DFT (r2SCAN) run on Ta4MoS8 in P63/mmc finished: calculated VBM–CBM gap = 0.00 eV
hybrid DFT (HSE06) run on Sc2InGa2N5 in C2/m finished: calculated VBM–CBM gap = 3.15 eV
DFT (r2SCAN) run on L12 VRh3, +1.5% uniaxial deformation along [111], cell otherwise fixed finished: calculated VBM–CBM gap = 0.00 eV
DD-RSH-CAM run on K2S in Fm-3m, on the r2SCAN+rVV10 structure finished: calculated VBM–CBM gap = 4.90 eV
HSE12s run on Ca2LaAu2, (101) film, ca. 8 Å thick, in the ordered crystal's own setting, outermost Ca sites occupied by Sr finished: calculated VBM–CBM gap = 0.00 eV
r²SCAN+U run on CdCr2(P2O7)2 in P-1 finished: calculated VBM–CBM gap = 2.83 eV
hybrid DFT (HSE06) run on Ag3RuCl8 in C222 finished: calculated VBM–CBM gap = 0.00 eV
DFT-LDA run on CaTiPt2Al in I-4m2 finished: calculated VBM–CBM gap = 0.00 eV